Calculated properties

1. Mg2Sc6N [Fm-3m, no. 225]: PBEsol cell volume (36 atoms) 740.7 Å³, volume per atom 20.58 Å³
2. rock-salt LaTe [Fm-3m]: LDA cell volume (Z = 4) 258.1 Å³
3. TiMo3 [Immm, no. 71]: EAM (force field) cell volume V (8 atoms) 128.0 Å³, volume per atom 16.01 Å³
4. Y2HfN2 [P-3m1, no. 164]: r²SCAN unit cell volume 83.40 Å³, number of atoms in the cell 5
5. Ga2Al2NAsP2 [Pm]: PET-MAD-S 1.6 (machine-learned potential) conventional cell volume (Z = 1) 147.7 Å³
6. YNiO3 [Pnma]: PBE cell volume (20 atoms) 215.4 Å³, volume per atom 10.77 Å³
7. NbGaBr6 [R-3]: optB88-vdW volume of the conventional unit cell (hexagonal axes) 741.0 Å³, number of formula units Z 3
8. Na3Nb2Se6 [P-31m, no. 162]: r²SCAN+rVV10 volume of the unit cell (11 atoms) 275.1 Å³
9. SrMg2Cu2 [I4/mmm, no. 139]: MS-PBEl volume of the unit cell (Z = 2) 224.7 Å³
10. Cr4AgZnTe5Se3 [Cm, no. 8]: PBEsol conventional cell volume 656.4 Å³, number of atoms in the cell 28
11. Th4CoPd14In [C2/m]: r²SCAN unit cell volume 713.6 Å³, number of formula units Z 2, volume per atom 17.84 Å³
12. AgSe [C2/m]: PBEsol unit cell volume (8 atoms) 164.9 Å³
13. Ba5Sc6O14 [Cmc21]: r²SCAN unit-cell volume (100 atoms) 1839 Å³
14. ScZnCoGa [F-43m, no. 216]: WC unit cell volume 227.0 Å³, number of formula units Z 4, volume per atom 14.19 Å³
15. Zn7Be24GeTe32 [P-43m, no. 215]: HSEsol cell volume V 1510 Å³, number of formula units Z 1
16. SiGe [Pm]: PET-OMat-S (machine-learned potential) volume of the unit cell 175.6 Å³, number of formula units Z 4
17. ZrSiS [P4/nmm, no. 129]: MACE-MPA-0+D3(BJ) (machine-learned potential) conventional cell volume (Z = 2) 97.76 Å³
18. Gd2RuGe2 [C2/m, no. 12]: r²SCAN unit cell volume 422.0 Å³, number of formula units Z 4
19. Pd2AgSb [P4/mmm]: BLYP unit-cell volume 76.52 Å³, number of formula units Z 1
20. ordered Ge0.3125Si0.6875 [Pm, no. 6]: r²SCAN volume of the unit cell (16 atoms) 333.7 Å³, volume per atom 20.86 Å³
21. Li2Zr2IrPtAlSn [R3m, no. 160]: HSEsol unit cell volume (hexagonal axes, 24 atoms) 381.6 Å³, volume per atom 15.90 Å³
22. P4S14 [P1]: r²SCAN+D4 unit cell volume (18 atoms) 500.0 Å³
23. NaAuSe [Cmme, no. 67]: N12 cell volume V (12 atoms) 316.8 Å³
24. TiGe [P21/m, no. 11]: HSE12s cell volume 62.76 Å³, number of atoms in the cell 4, volume per atom 15.69 Å³